Crystal & Symmetry & Case & Functional & Remark & Result \\
\hline
rock-salt HfC & Fm$\bar{3}$m, cubic & +1% (111) biaxial strain & r2SCAN meta-GGA & - & lowest zone-center optical phonon frequency (negative if imaginary) 400.7 cm^-1 \\
ordered MgSe$_{0.5}$S$_{0.5}$ & R$\bar{3}$m, rhombohedral & missing Mg atom, growth conditions giving the lowest defect formation energy & r²SCAN with HSE06 band edges & - & defect formation energy at the valence band maximum (q = +2) 1.10 eV; defect formation energy at the valence band maximum (q = -1) 2.25 eV; defect formation energy at the valence band maximum (q = -2) 2.97 eV \\
SrCoSbO$_{5}$ & C2/c, monoclinic & - & r²SCAN+U and HSE06 & - & ε(0) 17.1 \\
BaTcO$_{3}$ & Pm$\bar{3}$m, cubic & double counting: following, bands: r2scan, kelvin: 600 & r²SCAN+DMFT at 600 K & - & magnetic-ion contribution to the states at the poorer edge of the DMFT gap (0 if there is no gap or a wide band sets it) 69 % \\
Ti$_{3}$AuIn$_{2}$ & P4/mmm, tetragonal & - & r2SCAN meta-GGA & - & reflectance at 450 nm 49 %; reflectance at 550 nm 46 %; reflectance at 633 nm 50 %; reflectance at 650 nm 51 % \\
Ca$_{8}$AsP$_{3}$I$_{4}$ & R$\bar{3}$m, rhombohedral & I-on-As antisite, growth conditions giving the lowest defect formation energy & r²SCAN+rVV10 with HSE06 band edges & further charges may be stable & defect formation energy at the valence band maximum (q = +2) -2.77 eV; defect formation energy at the valence band maximum (q = +1) -0.68 eV \\
ordered Hg$_{0.25}$Cd$_{0.75}$Te & P$\bar{4}$3m, cubic & - & r2SCAN meta-GGA & - & slope of the VB edge energy vs. temperature at T = 300 K in a fixed cell 0.10 meV/K; zero-point shift ΔE$_{VBM}$ without lattice expansion 17 meV; electron–phonon renormalisation of the valence band maximum at 300 K with fixed lattice parameters 39 meV \\
C$_{2}$H$_{14}$F$_{2}$Fe$_{2}$N$_{2}$O$_{10}$S$_{2}$ & P$\bar{1}$, triclinic & - & r²SCAN+U+rVV10 & - & energy above hull (E$_{hull}$) 53 meV per atom; ρ 2.46 g/cc \\
BaNiIn & P21/m & - & r²SCAN+rVV10 & - & E$_{exf}$ 34.5 meV/Å²; E$_{exfol}$/atom 124 meV per atom; monolayer DOS at E$_{F}$ 0.73 per eV per atom; work function of the layer 2.19 eV; geometric thickness of one layer (without vdW radii) 5.00 Å \\
CoFeSe4 & P2/m & - & r²SCAN+rVV10 & - & shortest Co–Se bond length 2.37 Å; shortest Fe–Se bond length 2.42 Å \\
Pd$_{5}$Sn & Cmme, orthorhombic & - & r2SCAN meta-GGA & - & average interband ε₂ between 800 and 2500 nm 53 \\
BaPd$_{2}$P$_{4}$ & I4/mmm, tetragonal & - & r2SCAN meta-GGA & - & average volume per atom 20.0 Å³/atom \\